First-principles data

* Rb2NaBi (P63/mmc): r2SCAN+rVV10 shifted to the HSE06 gap calculated onset above band gap 0.24 eV, onset of direct absorption at 10 per μm 1.77 eV, direct absorption at 589 nm 38 per μm, efficiency of an ideal solar cell 0.5 μm thick by direct absorption 7.4 %
* orthopyroxene magnesium metagermanate: r²SCAN shear modulus 65.7 GPa, Young's modulus 166 GPa, Poisson ratio 0.27, density 4.27 g/cm³, hydrostatic bulk modulus 117 GPa, universal anisotropy index 0.07 [experimental value: MgGeO3 (ilmenite, R-3): density 4.97 g/cm³, bulk modulus 187 GPa (powder, isothermal, K' assumed 4, cubic anvil press XRD)]
* 2H-copper(I) aluminate (P6₃/mmc, hexagonal), antisite aluminum on the copper sublattice (Al_Cu): HSE06 transition level above valence band (+2/+1) 0.93 eV, transition level below conduction band (+2/+1) 2.57 eV, transition level above valence band (+1/0) 1.70 eV, transition level below conduction band (+1/0) 1.79 eV, transition level above valence band (0/-1) 3.01 eV, transition level below conduction band (0/-1) 0.49 eV
* SrPdPtBi₂ (P2₁/m, monoclinic): r2SCAN+rVV10 net magnetic moment 0.00 μB per atom
* Sc₃Te₂Se₂ (C2/m, monoclinic), (110) surface plane, 3.7 Å thick film: GGA-PBEsol density of states within about 0.2 eV of the Fermi level 0.952 states/eV per atom
* InZrSeS (R3m): r²SCAN mean Bader charge (In) 0.43 e, mean Bader charge (Zr) 1.96 e, mean Bader charge (Se) -1.12 e, mean Bader charge (S) -1.26 e
* BaMg₂AuGe (I4mm, tetragonal): r²SCAN resistivity times mean free path along worst axis 19.9 ×10⁻¹⁶ Ω m²
* K₂CuNbSe₄ (Fddd, orthorhombic), (100) surface plane, 7.1 Å thick film: GGA-PBEsol (remark: doubtful: a missing or small moment may come from starting with too little spin, or none) work function 3.88 eV